Simulation summary

When TiPd12Sb3 (space group P4/mmm) is calculated with r2SCAN meta-GGA, the unscreened plasma energy of the conduction electrons is 3.06 eV, the minimum unscreened plasma energy over polarizations is 2.41 eV, the negative of the ratio of the real to the imaginary part of the permittivity at 633 nm is 0.11, the absorptance averaged over the solar spectrum in the opaque limit is 38 %, the luminous transmittance T_lum for a 10 nm thin film is 16 % and the width of the energy range where the principal components of Re ε differ in sign is 0.00 eV.
When the Ta-Ru compound Ta₃Ru (space group #223) is calculated with MACE-MPA-0 (machine-learned potential), the volume is 16.8 Å³/atom.
We ran PET-OMat-S (machine-learned potential) on the europium gold zinc germanide EuAuZn₂Ge (space group #107) and found that its enthalpy of formation is -0.51 eV per atom.
We ran r²SCAN+rVV10 with HSE06 band edges on In (101) deposited on trigonal boria-type B₂O₃ (01−11) and found that its barrier height Φ_Bn is 2.60 eV.